First-principles data

Q: What does r²SCAN+D3(BJ) give for TeCl (C2/m, monoclinic)?
A: The conventional cell volume is 474.0 Å³ and the number of formula units Z is 8.